First-principles data

Task: estimate the r2SCAN meta-GGA result for Zr₂GaSb₃ [#115].
Answer: bulk modulus 97 GPa

Task: estimate the r2SCAN meta-GGA result for Hf₂Ni₃Si [#194].
Answer: bulk modulus 192 GPa

Q: What does r2SCAN meta-GGA give for Ba₂Bi₂O₅ [#123]?
A: The bulk modulus is 86 GPa.

Task: estimate the r2SCAN meta-GGA result for NaNd₂OsO₆ [#14].
Answer: bulk modulus 126 GPa

Q: What does r2SCAN meta-GGA give for AcNbO₄ [#88]?
A: The bulk modulus is 110 GPa.

Task: estimate the r2SCAN meta-GGA result for ScZrRu₂ [#225].
Answer: bulk modulus 177 GPa

Q: What does DFT (PBEsol) give for Pt₂NiAl [#123]?
A: The bulk modulus is 237 GPa.

Task: estimate the r2SCAN meta-GGA result for LaBiO₂S [#11].
Answer: bulk modulus 74 GPa

Task: estimate the r2SCAN meta-GGA result for Ti₆Co₅Pt [#71].
Answer: bulk modulus 169 GPa

Q: What does r2SCAN+rVV10 give for Mg2GeSe4 [I-42m]?
A: The bulk modulus is 32 GPa.

Q: What does r2SCAN meta-GGA give for AcVO₃ [#221]?
A: The bulk modulus is 193 GPa.

Task: estimate the r2SCAN meta-GGA result for HfTi₂N₃ [#164].
Answer: bulk modulus 277 GPa